Calculated properties

According to r2SCAN+U, cesium cobalt indium fluoride (CsCoInF6) (Imma, No. 74) has a distance to the convex hull of 0.0 meV atom⁻¹ and a ρ_calc of 4.45 g/cm^3.
At the r²SCAN level, CuOP2Y2 (C2/m, No. 12) shows a distance to the convex hull of 34 meV atom⁻¹, an E_coh per atom of 5.54 eV/atom and a ρ_calc of 5.07 g/cm^3.
As measured, Sr2Sn (Pnma) has a density of 4.29 g/cm³ (NiSiTi type, X-ray diffraction). At the r²SCAN level, intermetallic Sr2Sn (Pnma, No. 62) shows a distance to the convex hull of 0.0 meV atom⁻¹, an E_coh per atom of 3.04 eV/atom, a ρ_calc of 4.25 g/cm^3 and a formation enthalpy with spin-orbit coupling of -0.755 eV/atom.
According to r²SCAN, AgGdO12P4 (P21/c, No. 14) has a distance to the convex hull of 0.0 meV atom⁻¹, an E_coh per atom of 5.47 eV/atom and a ρ_calc of 4.14 g/cm^3.
At the r2SCAN+rVV10 level, C10H8N2O2S2Sn (P-1, No. 2) shows a distance to the convex hull of 358 meV atom⁻¹, an E_coh per atom of 4.88 eV/atom, a ρ_calc of 2.08 g/cm^3 and a formation enthalpy with spin-orbit coupling of -0.056 eV/atom.
According to r2SCAN+rVV10, barium silver selenide (BaAg2Se2) (C2/c, No. 15) has a distance to the convex hull of 55 meV atom⁻¹, an E_coh per atom of 3.79 eV/atom and a ρ_calc of 6.05 g/cm^3.
According to r²SCAN, Ag2Al2GeO6 (C2/m, No. 12) has a distance to the convex hull of 50 meV atom⁻¹, an E_coh per atom of 5.11 eV/atom and a ρ_calc of 5.56 g/cm^3.
At the r2SCAN+rVV10 level, yttrium indium aluminum sulfide (YIn2AlS6) (C2/c, No. 15) shows a distance to the convex hull of 91 meV atom⁻¹, an E_coh per atom of 4.41 eV/atom and a ρ_calc of 3.66 g/cm^3.
At the r²SCAN level, RbBeAmF6 (P21/m) shows a distance to the convex hull of 0.0 meV atom⁻¹, an E_coh per atom of 5.01 eV/atom, a ρ_calc of 5.65 g/cm^3 and a formation enthalpy with spin-orbit coupling of -3.682 eV/atom.
According to r²SCAN, lithium protactinium tantalum oxide (Li2PaTaO6) (P21/c, No. 14) has a distance to the convex hull of 66 meV atom⁻¹, an E_coh per atom of 6.57 eV/atom, a ρ_calc of 7.28 g/cm^3 and a formation enthalpy with spin-orbit coupling of -3.128 eV/atom.
At the r²SCAN level, lithium beryllium aluminum sulfide (LiBe2AlS4) (I-42m, No. 121) shows a distance to the convex hull of 56 meV atom⁻¹, an E_coh per atom of 4.37 eV/atom and a ρ_calc of 2.24 g/cm^3.
According to r2SCAN+U, potassium uranium chloride (K3UCl7) (Cm, No. 8) has a distance to the convex hull of 29 meV atom⁻¹ and a ρ_calc of 2.88 g/cm^3.
According to r²SCAN, Ce2O2Te (cerium oxytelluride) (I4/mmm, No. 139) has a distance to the convex hull of 0.0 meV atom⁻¹, an E_coh per atom of 6.39 eV/atom, a ρ_calc of 6.77 g/cm^3 and a formation enthalpy with spin-orbit coupling of -3.209 eV/atom.
According to r²SCAN, potassium sodium beryllium hydride (K3NaBe2H8) (P-3m1, No. 164) has a distance to the convex hull of 11 meV atom⁻¹, an E_coh per atom of 2.49 eV/atom and a ρ_calc of 1.45 g/cm^3.
At the r²SCAN level, LaAcMgO4 (Cmcm) shows a distance to the convex hull of 32 meV atom⁻¹, an E_coh per atom of 6.35 eV/atom, a ρ_calc of 7.62 g/cm^3 and a formation enthalpy with spin-orbit coupling of -3.416 eV/atom.
At the r²SCAN level, Ba2F5Ga3O16Te6 (P4/mbm, No. 127) shows a distance to the convex hull of 0.0 meV atom⁻¹, an E_coh per atom of 4.34 eV/atom, a ρ_calc of 5.65 g/cm^3 and a formation enthalpy with spin-orbit coupling of -1.953 eV/atom.
At the r2SCAN+rVV10 level, C14H15BrO4S (P-1) shows a distance to the convex hull of 220 meV atom⁻¹, an E_coh per atom of 4.78 eV/atom and a ρ_calc of 1.71 g/cm^3.
At the r2SCAN+rVV10 level, Mg(H2PO4)2·4H2O (P-1, No. 2) shows a distance to the convex hull of 0.0 meV atom⁻¹, an E_coh per atom of 4.25 eV/atom and a ρ_calc of 2.09 g/cm^3.
At the r2SCAN+rVV10 level, silver magnesium indium selenide (AgMg2InSe4) (Cm, No. 8) shows a distance to the convex hull of 36 meV atom⁻¹, an E_coh per atom of 3.48 eV/atom and a ρ_calc of 4.56 g/cm^3.
At the r²SCAN level, KLiCuF6 (C2/m) shows a distance to the convex hull of 59 meV atom⁻¹, an E_coh per atom of 3.43 eV/atom and a ρ_calc of 3.19 g/cm^3.
According to r²SCAN, AcB2F10H (P21/m, No. 11) has a distance to the convex hull of 0.0 meV atom⁻¹, an E_coh per atom of 5.25 eV/atom, a ρ_calc of 3.86 g/cm^3 and a formation enthalpy with spin-orbit coupling of -3.316 eV/atom.
According to r2SCAN+rVV10, cesium niobium sulfide (CsNbS6) (Cc, No. 9) has a distance to the convex hull of 4 meV atom⁻¹, an E_coh per atom of 4.10 eV/atom and a ρ_calc of 3.25 g/cm^3.
According to r²SCAN, Al2CS (I-42d) has a distance to the convex hull of 0.0 meV atom⁻¹, an E_coh per atom of 5.16 eV/atom and a ρ_calc of 2.67 g/cm^3.
According to r2SCAN+U, iron titanium tantalum oxide (FeTiTaO6) (P42nm, No. 102) has a distance to the convex hull of 14 meV atom⁻¹, a ρ_calc of 6.44 g/cm^3 and a formation enthalpy with spin-orbit coupling of -2.813 eV/atom.